When a Se vacancy in cubic RuSeS [P2<sub>1</sub>3, No. 198] is calculated with the study of a defect in HSE06 (with r2SCAN's lattice and size correction), the depth of the deepest Se vacancy level from the nearest band edge (HSE06) is 0.82 eV and the HSE06 donor ionization energy is 0.82 eV.